Computed values

Q: What does HSE06 give for the AgSnBi (1 1 0) surface (I4mm, tetragonal) (11.9 Å film)?
A: The work function is 4.10 eV.

Q: What does r²SCAN give for the AlB2-type scandium diboride (101̄1) surface (P6/mmm, hexagonal)?
A: The work function is 3.74 eV.
In the lab, ScB2 (P6/mmm) shows a work function of 2.9 eV (298 K).

Q: What does r2SCAN+rVV10 give for the (10-10) surface of ReB2-type RuB2 (P63/mmc)?
A: The work function is 5.06 eV.

Q: What does HSE06 give for the (001) surface of ZrTiN2 (I41/amd) (8.8 Å film)?
A: The work function is 2.07 eV.